Computed values

When Mn4Ni3CuSb4 (P-43m) is calculated with DFT-r2SCAN, the unit cell volume is 209.4 Å³ and the number of atoms in the cell is 12. We ran PET-OMAD-S (machine-learned potential) on rock-salt CaSe (Fm3̄m, #225) and found that its unit cell volume is 202.0 Å³, its number of atoms in the cell is 8 and its volume per atom is 25.25 Å³. We ran DFT-PBE on InAlPAs (R3m) and found that its unit cell volume (hexagonal axes, 12 atoms) is 298.1 Å³. We ran r²SCAN+rVV10 on monoclinic Zn(NO₃)₂·2H₂O (P2₁/c, #14) and found that its unit cell volume is 276.9 Å³ and its number of formula units Z is 2. When orthorhombic CaBe₃O₄ (Amm2, #38) is calculated with DFT-PBE, the unit cell volume is 156.7 Å³, the number of formula units Z is 2 and the volume per atom is 9.795 Å³. When InGaPSb (Cm) is calculated with DFT-PBEsol, the unit cell volume is 642.2 Å³ and the number of formula units Z is 6. When tetragonal FeMnAs (P4/nmm, #129) is calculated with DFT-PBE, the unit cell volume is 80.96 Å³ and the number of atoms in the cell is 6. We ran DFT-PBEsol on tetragonal AgTi₂H₂ (I4/mmm, #139) and found that its unit cell volume is 107.4 Å³ and its number of atoms in the cell is 10. We ran DFT-PBEsol on hexagonal SnNi₆Sb (P6̄m2, #187) and found that its unit cell volume (Z = 1) is 99.32 Å³. We ran DFT-r2SCAN on monoclinic AlBaBO₄ (P2₁/c, #14) and found that its unit cell volume (56 atoms) is 821.0 Å³. When hexagonal CuBa₂LiAs₂ (P6̄m2, #187) is calculated with PBEsol0, the unit cell volume is 151.5 Å³, the number of atoms in the cell is 6 and the volume per atom is 25.25 Å³. We ran PET-OMAD-S (machine-learned potential) on monoclinic Zr₅RuN₅ (C2/m, #12) and found that its unit cell volume (22 atoms) is 273.8 Å³. We ran DFT-r2SCAN on hexagonal In₂Pt₃Sr (P6/mmm, #191) and found that its unit cell volume (Z = 1) is 125.5 Å³. We ran DFT-r2SCAN on Cd3Be3Se5Te (P3m1) and found that its unit cell volume is 284.6 Å³ and its number of formula units Z is 1. When NaAgCl2 (P3m1) is calculated with PET-OMAD-S (machine-learned potential), the unit cell volume is 252.9 Å³ and the number of atoms in the cell is 12. We ran SG4 on RbAu3Se2 (P-3m1) and found that its unit cell volume (6 atoms) is 168.9 Å³.